First-principles data

Compound & Space group & Case & Functional & Remark & Result \\
\hline
GeSbF$_{5}$ & P1 & - & r2SCAN+rVV10 & - & vibrational free energy at 50 K 42 meV/atom; vibrational free energy at 100 K 37 meV/atom; vibrational free energy at 200 K 19 meV/atom; vibrational free energy at 298 K -9 meV/atom; vibrational free energy at 600 K -135 meV/atom; vibrational free energy at 1000 K -360 meV/atom \\
BaCu$_{2}$P$_{2}$S$_{6}$ & P$\bar{1}$ & - & DFT (r2SCAN) & - & closest P–S contact distance 2.02 angstrom; closest Cu–S contact distance 2.25 angstrom; closest Ba–S contact distance 3.15 angstrom \\
Ti2CrIr2AgAl2 & P-4m2 & - & DFT (r2SCAN) & - & electronic density of states N(E$_{F}$) with SO coupling 0.44 per eV per atom \\
SrYMnSe4 & P21/m & - & r2SCAN+rVV10 & - & splitting between the top valence band and the next same-spin band 0.05 eV \\
P6/mmm YGa2(10-11) on Cmcm Y3Ge4(001) & - & - & r2SCAN+rVV10 & - & ideal work of separation (W$_{sep}$) 2.46 J/m2; shortest interatomic distance across the interface 2.48 angstrom; ΔΦ (YGa$_{2}$ relative to Y$_{3}$Ge$_{4}$) 1.19 eV \\
Cr2FeAl & Immm & - & DFT (r2SCAN) & metallic, and in good metals electrons carry most of the heat & B/G ratio 1.17; longitudinal acoustic velocity 6.51 km/s; transverse acoustic velocity 4.12 km/s; mean acoustic wave velocity 4.53 km/s; Debye temperature (Θ$_{D}$) 582 K; κ$_{min}$ 1.5 W/m-K \\
YCo$_{3}$Ti$_{2}$N$_{4}$ & Amm2 & - & DFT (r2SCAN) & - & mass density 6.28 g cm⁻³; energy relative to competing phases 120 meV/atom; E$_{coh}$ 5.77 eV per atom; density of states at the Fermi energy 0.29 per eV per atom \\
Si$_{3}$C & C2/m & under biaxial strain of -1.5% in the (001) plane & GFN1-xTB (tight binding) & - & D(E) averaged from about 0.2 eV below to about 0.2 eV above E$_{F}$ 0.323 states/eV per atom; E$_{strained}$ − E$_{unstrained}$ 3.974 meV/atom; mean in-plane normal stress in the tension-positive convention -2.571 GPa \\
Y$_{4}$AlN$_{3}$ (10$\bar{1}$2) & P6$_{3}$/mmc & terminated by half a layer of Y over N, Al, half a layer of Y, YN, half a layer of Y, Y, 2 N, N, Al, Y, half a layer of Y and YN & DFT (r2SCAN) & - & E$_{surf}$ 1.4 J/m2 \\
CuAu-ordered copper aluminum disulfide & - & at a temperature of 300 K & DFT (r2SCAN) & - & phononic part of the thermal conductivity 11 W/m-K; lattice thermal conductivity without isotope scattering 11 W/m-K; lattice thermal conductivity κ$_{L}$ for 100 nm grains 4.9 W/m-K; thermal diffusivity α (lattice only) 5.6 mm²/s; constant-volume heat capacity 1.96 MJ/(m³ K); anharmonic phonon linewidth as a percentage of phonon frequency (weighted by heat capacity) 2.7 \\
V$_{6}$RhCu & Pm$\bar{3}$ & - & DFT (r2SCAN) & - & Fermi-surface variation of the superconducting energy gap Δ calculated with r2SCAN 36 %; ξ$_{0}$ (clean limit, r2SCAN) 63 nm; clean-limit London penetration depth (r2SCAN) 82 nm; twice the first moment of the Eliashberg function α²F(ω) in r2SCAN 400 meV²; logarithmically averaged phonon energy ħω_log 25.4 meV \\
Sc$_{5}$Ru$_{4}$Pb & P4/mmm & - & DFT (r2SCAN) & - & real part of the relative permittivity at 633 nm 2.3; imaginary permittivity ε″ at 633 nm 16 \\